[r2SCAN] Cu3AsS4 (space group I-42m): principal component of the electric field gradient at the arsenic site = 0.56 ×10²¹ V/m², η_Q(As) = 0.00, As NQCC (absolute value) = 4.18 MHz, max. NQR freq. (As) = 2.09 MHz, principal component of the electric field gradient at the sulfur site = 18.7 ×10²¹ V/m², η_Q(S) = 0.07
[r²SCAN+rVV10] Rb₃KAu₆S₅ (space group P31m): principal component of the electric field gradient at the rubidium site = -2.20 ×10²¹ V/m², η_Q(Rb) = 0.94, Rb NQCC (absolute value) = 7.11 MHz, max. NQR freq. (Rb) = 4.05 MHz, principal component of the electric field gradient at the potassium site = -1.41 ×10²¹ V/m², η_Q(K) = 0.00
[r²SCAN+rVV10] MgN₂I₂ (space group C2/m): principal component of the electric field gradient at the magnesium site = -0.019 ×10²¹ V/m², η_Q(Mg) = 0.03, Mg NQCC (absolute value) = 0.091 MHz, max. NQR freq. (Mg) = 0.027 MHz, principal component of the electric field gradient at the nitrogen site = -11.5 ×10²¹ V/m², η_Q(N) = 0.00
[r²SCAN+rVV10] FrSnSb (space group P6₃mc): principal component of the electric field gradient at the francium site = -22.6 ×10²¹ V/m², η_Q(Fr) = 0.00, principal component of the electric field gradient at the tin site = -12.6 ×10²¹ V/m², η_Q(Sn) = 0.00, principal component of the electric field gradient at the antimony site = -14.4 ×10²¹ V/m², η_Q(Sb) = 0.00
[r²SCAN+U] RbMn₃O₈ (space group C2/m): principal component of the electric field gradient at the rubidium site = -5.57 ×10²¹ V/m², η_Q(Rb) = 0.45, Rb NQCC (absolute value) = 18.0 MHz, max. NQR freq. (Rb) = 9.29 MHz
[r²SCAN+rVV10] K₂ReOCl₅ (potassium oxopentachlororhenate(V)) (space group Pnma): principal component of the electric field gradient at the potassium site = 0.63 ×10²¹ V/m², η_Q(K) = 0.65, K NQCC (absolute value) = 0.922 MHz, max. NQR freq. (K) = 0.492 MHz, principal component of the electric field gradient at the rhenium site = 31.2 ×10²¹ V/m², η_Q(Re) = 0.01
[r²SCAN+U+rVV10] Fr₂NiO₂ (space group I4/mmm): principal component of the electric field gradient at the francium site = 15.7 ×10²¹ V/m², η_Q(Fr) = 0.01, principal component of the electric field gradient at the nickel site = 0.28 ×10²¹ V/m², η_Q(Ni) = 0.01, Ni NQCC (absolute value) = 1.09 MHz, max. NQR freq. (Ni) = 0.547 MHz
[r2SCAN] TiTaRh (space group C2/m): principal component of the electric field gradient at the titanium site = 1.22 ×10²¹ V/m², η_Q(Ti) = 0.13, Ti NQCC (absolute value) = 7.28 MHz, max. NQR freq. (Ti) = 1.56 MHz, principal component of the electric field gradient at the tantalum site = 9.38 ×10²¹ V/m², η_Q(Ta) = 0.03
[r2SCAN] CaAl2Ge2O8 (space group P-3): principal component of the electric field gradient at the calcium site = -0.49 ×10²¹ V/m², η_Q(Ca) = 0.00, Ca NQCC (absolute value) = 0.488 MHz, max. NQR freq. (Ca) = 0.105 MHz, principal component of the electric field gradient at the aluminum site = -0.66 ×10²¹ V/m², η_Q(Al) = 0.00
[r²SCAN+rVV10] Cs2SnAs2S6 (space group P-3m1): principal component of the electric field gradient at the cesium site = -0.94 ×10²¹ V/m², η_Q(Cs) = 0.00, Cs NQCC (absolute value) = 0.078 MHz, max. NQR freq. (Cs) = 0.017 MHz, principal component of the electric field gradient at the tin site = -1.62 ×10²¹ V/m², η_Q(Sn) = 0.00
[r2SCAN] Ca₆RuN₅ (space group Cmcm): principal component of the electric field gradient at the ruthenium site = 10.5 ×10²¹ V/m², η_Q(Ru) = 0.47, Ru NQCC (absolute value) = 117 MHz, max. NQR freq. (Ru) = 33.6 MHz
[r2SCAN] NbPd₄Au₃ (space group I4/mmm): principal component of the electric field gradient at the niobium site = -0.66 ×10²¹ V/m², η_Q(Nb) = 0.00, Nb NQCC (absolute value) = 5.07 MHz, max. NQR freq. (Nb) = 0.845 MHz, principal component of the electric field gradient at the palladium site = -6.23 ×10²¹ V/m², η_Q(Pd) = 0.42
[r2SCAN] ScRh2Si2 (space group I4/mmm): principal component of the electric field gradient at the scandium site = -1.20 ×10²¹ V/m², η_Q(Sc) = 0.00, Sc NQCC (absolute value) = 6.37 MHz, max. NQR freq. (Sc) = 1.36 MHz, principal component of the electric field gradient at the rhodium site = 0.69 ×10²¹ V/m², η_Q(Rh) = 0.00
[r²SCAN+rVV10] K₄Ba₂GeSb₄ (space group Cc): principal component of the electric field gradient at the germanium site = -1.99 ×10²¹ V/m², η_Q(Ge) = 0.65, Ge NQCC (absolute value) = 9.42 MHz, max. NQR freq. (Ge) = 1.51 MHz
[r2SCAN] Y2Zr2O5S2 (space group I4/mmm): principal component of the electric field gradient at the sulfur site = -0.77 ×10²¹ V/m², η_Q(S) = 0.00, S NQCC (absolute value) = 1.28 MHz, max. NQR freq. (S) = 0.642 MHz
[r²SCAN+U] Ag₂NiRhO₄ (space group P2/m): principal component of the electric field gradient at the nickel site = 0.55 ×10²¹ V/m², η_Q(Ni) = 0.81, Ni NQCC (absolute value) = 2.14 MHz, max. NQR freq. (Ni) = 1.18 MHz, principal component of the electric field gradient at the rhodium site = -4.01 ×10²¹ V/m², η_Q(Rh) = 0.03